| Formula | Space group | Method | Remark | Total spin moment per formula unit [μB] |
|---|---|---|---|---|
| tetragonal Fe4RuMn5 | P4/mmm | DFT-r2SCAN | doubtful; another spin order may be lower | 24.50 |